We ran r2SCAN meta-GGA on a chemically disordered alloy of (Gd0.75Dy0.25)2O3 (space group Ia-3) and found that its mean sizes of spin moments in atomic spheres without the 4f moments of Dy (Gd) is 6.85 μB.